formula; space group; system; theory; remark; result
intermetallic Mo16AgAu; C2/m; uniaxially strained by +0.8% along [100]; PET-MAD-S 1.6 (machine-learned potential); -; "E_strain 0.594 meV atom⁻¹; σ (uniaxial, tension positive) 1.523 GPa"
HfS2; R-3m; -0.5% uniaxial strain along [0001]; vdW-DF-C09; -; "E_strain 0.063 meV atom⁻¹; σ (uniaxial, tension positive) -0.207 GPa"
CoPt; P-3m1; +0.5% biaxial strain in the (0001) plane; EAM (force field); -; "E_strain 0.681 meV atom⁻¹; average in-plane stress (tensile positive) 1.686 GPa"
K2Li2SrP2; R-3m; -3% biaxial strain in the (0001) plane, other dimensions held; PET-MAD-S 1.6 (machine-learned potential); -; "E_strain 11.39 meV atom⁻¹; average in-plane stress (tensile positive) -1.998 GPa"
hexagonal-diamond Ge; -; +3% shear deformation between [0001] and [1-100]; LDA; -; "E_strain 2.478 meV atom⁻¹; shear stress 1.187 GPa"
lanthanum nickel platinum oxide (La4Ni3PtO10); P-1; (001) in-plane biaxial strain of -3%, no out-of-plane cell relaxation; PBEsol; doubtful; "E_strain 29.34 meV atom⁻¹; average in-plane stress (tensile positive) -13.59 GPa"
calcium iridium aluminum silicide (CaIrAl4Si2); P4/mmm; +3.6% shear deformation between [100] and [001]; PET-OMAD-S (machine-learned potential); -; "E_strain 3.963 meV atom⁻¹; shear stress 2.064 GPa"
wurtzite BP; -; +1% equibiaxial strain in (10-10); GFN1-xTB (tight binding); -; "E_strain 3.015 meV atom⁻¹; average in-plane stress (tensile positive) 3.961 GPa"
lead oxide (Pb3O4); Pbam; uniaxially strained by +3% along [010]; LDA; -; "E_strain 4.269 meV atom⁻¹; σ (uniaxial, tension positive) 2.780 GPa"
antiperovskite Co4N; -; uniaxially strained by -1% along [111]; PET-OMat-S (machine-learned potential); -; "E_strain 0.754 meV atom⁻¹; σ (uniaxial, tension positive) -2.279 GPa"
TeO3; R-3c; -1% biaxial strain in the (0001) plane; LDA; -; "E_strain 1.078 meV atom⁻¹; average in-plane stress (tensile positive) -1.513 GPa"
stannite Cu2HgGeS4; I-42m; +0.5% biaxial strain in the (110) plane; PBEsol; -; "E_strain 0.415 meV atom⁻¹; average in-plane stress (tensile positive) 0.680 GPa"
ZrTeSe4; C2/m; +1.5% equibiaxial strain in (100); LDA; -; "E_strain 4.032 meV atom⁻¹; average in-plane stress (tensile positive) 1.643 GPa"
yttrium scandium indium nitride (YScInN3); P3m1; -1% equibiaxial strain in (0001); r²SCAN; -; "E_strain 3.603 meV atom⁻¹; average in-plane stress (tensile positive) -4.388 GPa"
sphalerite (ZnS); -; (110) in-plane biaxial strain of +2%, no out-of-plane cell relaxation; r²SCAN; -; "E_strain 8.321 meV atom⁻¹; average in-plane stress (tensile positive) 3.446 GPa"
purple plague (Al2Au); Fm-3m; uniaxially strained by +1% along [110]; MACE-MPA-0 (machine-learned potential); -; "E_strain 0.765 meV atom⁻¹; σ (uniaxial, tension positive) 1.329 GPa"